Within MS-PBEl, CaLa$_2$Zn (space group P4/mmm, #123) (-1.6% biaxial strain in the (100) plane) (remark: doubtful) is found to have an average v$_F$ of 2.473 10⁵ m/s.